{"compound": "BaLi5", "space_group": "P6/mmm", "method": "MACE-MPA-0 (machine-learned potential)", "atomic volume [Å^3/atom]": 28.7}
{"compound": "Cs3SbS2F4", "space_group": "P1", "method": "r²SCAN", "atomic volume [Å^3/atom]": 27.7}